Calculated properties

PBEsol gives BaLaNiO4 in No. 107 a computed E_gap of 0.00 eV.
r2SCAN+U gives barbosalite (Fe3(PO4)2(OH)2) an average vibrational frequency of the iron atoms of 232 cm⁻¹, an average vibrational frequency of the hydrogen atoms of 1693 cm⁻¹, an average vibrational frequency of the phosphorus atoms of 642 cm⁻¹ and an average vibrational frequency of the oxygen atoms of 493 cm⁻¹.
r2SCAN+rVV10 shifted to the HSE06 gap predicts that BaTe2 in No. 140 has a computed E_onset − Eg of 0.89 eV, a direct-transition absorption onset at α = 10 × 10⁴ cm⁻¹ of 2.33 eV, a coefficient of direct absorption for 589 nm light of 1.7 per μm and an ideal solar cell efficiency for a 0.5 μm thick absorber with direct absorption only of 10.4 %.
r2SCAN gives Ta2Fe3Ge in No. 194 an elastic shear modulus of 105 GPa, a Young's modulus E of 266 GPa, a Poisson coefficient of 0.27, a theoretical density of 12.2 g/cc, a B of 190 GPa and a universal anisotropy index A^U of 0.23.
r2SCAN gives CoPt2Pd in No. 2 a density of states within about 0.4 eV of the Fermi energy of 0.740 states/eV per atom, a spin polarisation in the vicinity of the Fermi level of -30.82 % and a maximum local spin moment of 2.261 Bohr magnetons.
r2SCAN + SOC predicts that electrons as charge carriers in Nb2Co2GaSb in No. 122 (remark: The undoped crystal's own electrons and holes change the coefficient by 10 μV/K or more up to 10¹⁹ per cm³ at 900 K, and the second set's often at heavier doping and lower temperature too. Those values hang on the gap, and on giving electrons and holes the same relaxation time. HSE06 gives these bands a gap of 1.22 eV) has a thermopower at 600 K for a doping level of 1e+18 cm⁻³ of -704 uV/K, a thermopower at 600 K for a doping level of 1e+19 cm⁻³ of -507 uV/K, a thermopower at 600 K for a doping level of 1e+20 cm⁻³ of -318 uV/K and a thermopower at 600 K for a doping level of 1e+21 cm⁻³ of -157 uV/K.
r2SCAN gives TlAgPbF6 in No. 102 a Vzz at the Tl nucleus of 8.55 ×10²¹ V/m², a ηQ(Tl) of 0.97, a Vzz at the Ag nucleus of 3.94 ×10²¹ V/m², a ηQ(Ag) of 0.43, a Vzz at the Pb nucleus of 10.4 ×10²¹ V/m² and a ηQ(Pb) of 0.19.
r2SCAN gives GaMoO2 in No. 11 a formation energy from the elements of -1.61 eV/atom.
r2SCAN predicts that Mg2Zr5O12 in P-1 has an elastic shear modulus of 76.0 GPa, a Young's modulus E of 200 GPa, a Poisson coefficient of 0.32, a theoretical density of 5.20 g/cc, a B of 183 GPa and a universal anisotropy index A^U of 0.51.
r2SCAN predicts that Sc2InS in No. 194 (spin-orbit: if heavy) has an electron-phonon-coupling-weighted log-average phonon energy of 13.8 meV and a λ⟨ω²⟩ (r2SCAN, with any SOC correction) of 147 meV².
r2SCAN+rVV10 with HSE06 band edges gives F on Se's site in AlSiSe3 in P-31m (remark: further charges may be stable) a PL FWHM (300 K, hole capture, initial charge -1) of 0.41 eV.
PET-MAD-S 1.6 (machine-learned potential) predicts that VTa4NbC6 in P3m1 has a Voigt–Reuss–Hill shear modulus of 147.1 GPa, a Hill-averaged Young's modulus of 367.3 GPa, an elastic tensor component C11 of 427.6 GPa, an elastic tensor component C12 of 128.1 GPa, an elastic tensor component C13 of 172.3 GPa and an elastic tensor component C33 of 388.5 GPa.
PET-OMat-S (machine-learned potential) gives ordered AlP0.25As0.75 in No. 156 (remark: without LO-TO splitting) a highest Γ-point phonon frequency of 423 cm⁻¹.
PBEsol gives Cd3S2Te(010) in No. 43 (6.4 Å thick) a computed direct band gap of 1.733 eV.
r2SCAN gives K2PdF4 in No. 12 (T/K = 300) a κph of 1.7 W/(m·K), a kL (no isotope scattering) of 1.7 W/(m·K), a lattice thermal conductivity at a grain size of 100 nm of 1.4 W/(m·K), a lattice heat diffusivity of 0.80 mm²/s, a ρc_v of 2.14 MJ/(m³ K) and a specific-heat-weighted anharmonic phonon linewidth in percent of frequency of 5.6.
HSE06 + SOC predicts that holes in C7H2Ag2O6 in C2/c has a maximum power factor divided by relaxation time at 300 K of 4.6 ×10¹⁰ W/(m K² s), a maximum power factor divided by relaxation time at 600 K of 8.4 ×10¹⁰ W/(m K² s) and a maximum power factor divided by relaxation time at 900 K of 11 ×10¹⁰ W/(m K² s).